First-principles data

Task: estimate the r2SCAN result for CuGaTi2 (P4/mmm).
Answer: formation energy relative to the convex hull 28 meV per atom, atomisation energy per atom 4.37 eV per atom, density of states at the Fermi level 0.51 per eV per atom, bare linear specific-heat coefficient γb 4.76 mJ/(mol K²) and mass per unit volume 6.37 g/cm3

Task: estimate the r2SCAN result for CuPd3Te6 (R3).
Answer: formation energy relative to the convex hull 79 meV per atom, atomisation energy per atom 3.20 eV per atom, density of states at the Fermi level 0.52 per eV per atom, bare linear specific-heat coefficient γb 12.2 mJ/(mol K²), mass per unit volume 7.74 g/cm3 and ΔEf with SOC -0.221 eV per atom

Q: What does r2SCAN give for HfIr2Ru (P4/mmm)?
A: The formation energy relative to the convex hull is 62 meV per atom, the atomisation energy per atom is 7.37 eV per atom, the density of states at the Fermi level is 1.04 per eV per atom, the bare linear specific-heat coefficient γb is 9.80 mJ/(mol K²), the mass per unit volume is 18.08 g/cm3 and the ΔEf with SOC is -0.651 eV per atom.

Task: estimate the r2SCAN result for CaPRh (I4_1md).
Answer: formation energy relative to the convex hull 34 meV per atom, atomisation energy per atom 4.76 eV per atom, density of states at the Fermi level 0.50 per eV per atom, bare linear specific-heat coefficient γb 3.54 mJ/(mol K²) and mass per unit volume 5.06 g/cm3

Task: estimate the r2SCAN result for BiNbSe (C2/m).
Answer: formation energy relative to the convex hull 81 meV per atom, atomisation energy per atom 4.28 eV per atom, density of states at the Fermi level 0.35 per eV per atom, bare linear specific-heat coefficient γb 2.46 mJ/(mol K²), mass per unit volume 8.76 g/cm3 and ΔEf with SOC -0.525 eV per atom

Task: estimate the r2SCAN result for AgCaCuSn2 (I-4m2).
Answer: formation energy relative to the convex hull 71 meV per atom, atomisation energy per atom 3.34 eV per atom, density of states at the Fermi level 0.34 per eV per atom, bare linear specific-heat coefficient γb 3.95 mJ/(mol K²), mass per unit volume 6.47 g/cm3 and ΔEf with SOC -0.269 eV per atom

Task: estimate the r2SCAN result for Au5Mg2Pd5 (C2/m).
Answer: formation energy relative to the convex hull 12 meV per atom, atomisation energy per atom 3.82 eV per atom, density of states at the Fermi level 0.29 per eV per atom, bare linear specific-heat coefficient γb 8.3 mJ/(mol K²), mass per unit volume 13.44 g/cm3 and ΔEf with SOC -0.404 eV per atom

Q: What does r2SCAN give for GeS3Si2Y6 (C2/m)?
A: The formation energy relative to the convex hull is 49 meV per atom, the atomisation energy per atom is 5.52 eV per atom, the density of states at the Fermi level is 0.19 per eV per atom, the bare linear specific-heat coefficient γb is 5.5 mJ/(mol K²) and the mass per unit volume is 4.47 g/cm3.

Q: What does r2SCAN give for Ti12In3Bi (Pmmm)?
A: The formation energy relative to the convex hull is 8 meV per atom, the atomisation energy per atom is 4.29 eV per atom, the density of states at the Fermi level is 0.79 per eV per atom, the bare linear specific-heat coefficient γb is 29.8 mJ/(mol K²), the mass per unit volume is 6.30 g/cm3 and the ΔEf with SOC is -0.181 eV per atom.

Task: estimate the r²SCAN+U+rVV10 result for I8Mn3Na (R-3m).
Answer: formation energy relative to the convex hull 54 meV per atom, density of states at the Fermi level 0.70 per eV per atom, bare linear specific-heat coefficient γb 19.8 mJ/(mol K²), mass per unit volume 4.90 g/cm3 and ΔEf with SOC -0.819 eV per atom

Q: What does r2SCAN give for CuGaMgSc (F-43m)?
A: The formation energy relative to the convex hull is 53 meV per atom, the atomisation energy per atom is 3.49 eV per atom, the density of states at the Fermi level is 0.32 per eV per atom, the bare linear specific-heat coefficient γb is 3.04 mJ/(mol K²) and the mass per unit volume is 4.97 g/cm3.

Task: estimate the r2SCAN result for Ga2LaY (Amm2).
Answer: formation energy relative to the convex hull 20 meV per atom, atomisation energy per atom 4.14 eV per atom, density of states at the Fermi level 0.60 per eV per atom, bare linear specific-heat coefficient γb 5.64 mJ/(mol K²) and mass per unit volume 5.82 g/cm3

Q: What does r2SCAN give for Fe7Ga (I4/mmm)?
A: The formation energy relative to the convex hull is 3 meV per atom, the atomisation energy per atom is 4.50 eV per atom, the density of states at the Fermi level is 0.53 per eV per atom, the bare linear specific-heat coefficient γb is 10.00 mJ/(mol K²) and the mass per unit volume is 8.05 g/cm3.

Task: estimate the r2SCAN result for Ni2Pt2SiSn (P4mm).
Answer: formation energy relative to the convex hull 118 meV per atom, atomisation energy per atom 5.19 eV per atom, density of states at the Fermi level 0.24 per eV per atom, bare linear specific-heat coefficient γb 3.36 mJ/(mol K²), mass per unit volume 12.62 g/cm3 and ΔEf with SOC -0.398 eV per atom

Task: estimate the r2SCAN result for Al3MoNb12 (Pmmm).
Answer: formation energy relative to the convex hull 19 meV per atom, atomisation energy per atom 6.05 eV per atom, density of states at the Fermi level 0.95 per eV per atom, bare linear specific-heat coefficient γb 35.8 mJ/(mol K²) and mass per unit volume 7.68 g/cm3

Task: estimate the r2SCAN result for Au3Ge (Pmm2).
Answer: formation energy relative to the convex hull 149 meV per atom, atomisation energy per atom 3.39 eV per atom, density of states at the Fermi level 0.35 per eV per atom, bare linear specific-heat coefficient γb 3.32 mJ/(mol K²), mass per unit volume 15.52 g/cm3 and ΔEf with SOC 0.152 eV per atom

Task: estimate the r2SCAN result for Sc8Ru2Pd (Imm2).
Answer: formation energy relative to the convex hull 30 meV per atom, atomisation energy per atom 4.88 eV per atom, density of states at the Fermi level 1.09 per eV per atom, bare linear specific-heat coefficient γb 28.2 mJ/(mol K²) and mass per unit volume 4.96 g/cm3

Q: What does r2SCAN give for La5Mg4Zn4 (I4/m)?
A: The formation energy relative to the convex hull is 40 meV per atom, the atomisation energy per atom is 2.72 eV per atom, the density of states at the Fermi level is 0.78 per eV per atom, the bare linear specific-heat coefficient γb is 23.8 mJ/(mol K²) and the mass per unit volume is 5.10 g/cm3.

Q: What does r2SCAN give for Ag3Cl2F6Pt (C2/m)?
A: The formation energy relative to the convex hull is 0.0 meV per atom, the atomisation energy per atom is 3.09 eV per atom, the density of states at the Fermi level is 0.48 per eV per atom, the bare linear specific-heat coefficient γb is 13.6 mJ/(mol K²), the mass per unit volume is 5.88 g/cm3 and the ΔEf with SOC is -1.252 eV per atom.

Q: What does r2SCAN give for CuPt6Rh5 (Immm)?
A: The formation energy relative to the convex hull is 23 meV per atom, the atomisation energy per atom is 5.47 eV per atom, the density of states at the Fermi level is 1.33 per eV per atom, the bare linear specific-heat coefficient γb is 37.6 mJ/(mol K²), the mass per unit volume is 16.79 g/cm3 and the ΔEf with SOC is -0.046 eV per atom.

Task: estimate the r2SCAN result for MnAuZn3 (Cmcm).
Answer: formation energy relative to the convex hull 40 meV per atom, atomisation energy per atom 2.37 eV per atom, density of states at the Fermi level 0.34 per eV per atom, bare linear specific-heat coefficient γb 4.05 mJ/(mol K²), mass per unit volume 10.01 g/cm3 and ΔEf with SOC -0.165 eV per atom

Task: estimate the r2SCAN result for CoGe4PdY2 (Amm2).
Answer: formation energy relative to the convex hull 30 meV per atom, atomisation energy per atom 4.76 eV per atom, density of states at the Fermi level 0.38 per eV per atom, bare linear specific-heat coefficient γb 7.12 mJ/(mol K²) and mass per unit volume 7.12 g/cm3

Task: estimate the r²SCAN+rVV10 result for Se6Ta2Ti (C2/m).
Answer: formation energy relative to the convex hull 19 meV per atom, atomisation energy per atom 5.24 eV per atom, density of states at the Fermi level 0.45 per eV per atom, bare linear specific-heat coefficient γb 9.45 mJ/(mol K²), mass per unit volume 7.21 g/cm3 and ΔEf with SOC -1.039 eV per atom

Q: What does r2SCAN give for CuInSc (P-6m2)?
A: The formation energy relative to the convex hull is 68 meV per atom, the atomisation energy per atom is 3.80 eV per atom, the density of states at the Fermi level is 0.61 per eV per atom, the bare linear specific-heat coefficient γb is 4.35 mJ/(mol K²) and the mass per unit volume is 6.52 g/cm3.

Q: What does r²SCAN+rVV10 give for GeSc4Te4 (C2/m)?
A: The formation energy relative to the convex hull is 3 meV per atom, the atomisation energy per atom is 4.78 eV per atom, the density of states at the Fermi level is 0.09 per eV per atom, the bare linear specific-heat coefficient γb is 1.89 mJ/(mol K²), the mass per unit volume is 5.30 g/cm3 and the ΔEf with SOC is -1.335 eV per atom.

Task: estimate the r2SCAN result for Ta3Co3N (Fd-3m).
Answer: formation energy relative to the convex hull 39 meV per atom, atomisation energy per atom 6.61 eV per atom, density of states at the Fermi level 0.76 per eV per atom, bare linear specific-heat coefficient γb 12.60 mJ/(mol K²), mass per unit volume 13.69 g/cm3 and ΔEf with SOC -0.492 eV per atom

Task: estimate the r2SCAN result for Au8ScZn2 (C2/m).
Answer: formation energy relative to the convex hull 17 meV per atom, atomisation energy per atom 3.47 eV per atom, density of states at the Fermi level 0.23 per eV per atom, bare linear specific-heat coefficient γb 5.8 mJ/(mol K²), mass per unit volume 15.53 g/cm3 and ΔEf with SOC -0.356 eV per atom

Task: estimate the r2SCAN result for CoSc6Se2 (P-62m).
Answer: formation energy relative to the convex hull 61 meV per atom, atomisation energy per atom 4.60 eV per atom, density of states at the Fermi level 0.55 per eV per atom, bare linear specific-heat coefficient γb 11.61 mJ/(mol K²) and mass per unit volume 4.58 g/cm3

Q: What does r2SCAN give for H4Hg3Sn (P-1)?
A: The formation energy relative to the convex hull is 102 meV per atom, the atomisation energy per atom is 1.65 eV per atom, the density of states at the Fermi level is 0.13 per eV per atom, the bare linear specific-heat coefficient γb is 2.48 mJ/(mol K²), the mass per unit volume is 7.84 g/cm3 and the ΔEf with SOC is 0.106 eV per atom.

Task: estimate the r2SCAN result for AgGaZn (I4mm).
Answer: formation energy relative to the convex hull 75 meV per atom, atomisation energy per atom 2.35 eV per atom, density of states at the Fermi level 0.22 per eV per atom, bare linear specific-heat coefficient γb 1.59 mJ/(mol K²) and mass per unit volume 8.23 g/cm3

Task: estimate the r2SCAN result for Ca2MgSbN (P4/mmm).
Answer: formation energy relative to the convex hull 34 meV per atom, atomisation energy per atom 3.76 eV per atom, density of states at the Fermi level 0.007 per eV per atom, bare linear specific-heat coefficient γb 0.085 mJ/(mol K²), mass per unit volume 3.86 g/cm3 and ΔEf with SOC -1.113 eV per atom

Q: What does r²SCAN+rVV10 give for AgBrCl (Cm)?
A: The formation energy relative to the convex hull is 31 meV per atom, the atomisation energy per atom is 2.42 eV per atom, the density of states at the Fermi level is 0.23 per eV per atom, the bare linear specific-heat coefficient γb is 1.59 mJ/(mol K²) and the mass per unit volume is 4.84 g/cm3.